{"compound": "RbNF6", "space_group": "R-3", "method": "DFT (r2SCAN)", "highest phonon frequency [cm-1]": 791, "highest longitudinal phonon frequency at gamma [cm-1]": 791, "mean phonon frequency [cm-1]": 315, "Debye temperature of the mean phonon frequency [K]": 605, "widest phonon gap [cm-1]": 120, "zero point energy [meV/atom]": 58.6}